compound; symmetry; functional; result
C₁₆H₁₆CuO₄; P1̄; r²SCAN+rVV10; "electron effective mass for density of states calculations 13 m0; conduction band effective density of states N_c at 300 K 1.1e+21 cm^-3; E(next same-spin CB) − E(lowest CB) 0.00 eV; opposite-spin CB edge relative to the overall CB minimum 0.82 eV; effective hole mass 10 m0; m_h* (DOS) 5.5 m0"
Li4VN3; Ibca; r²SCAN; "electron effective mass for density of states calculations 1.8 m0; conduction band effective density of states N_c at 300 K 6e+19 cm^-3; CB1–CB2 separation 0.12 eV; effective hole mass 2.8 m0; m_h* (DOS) 4.2 m0; effective DOS N_v (T = 300 K) 2.2e+20 cm^-3"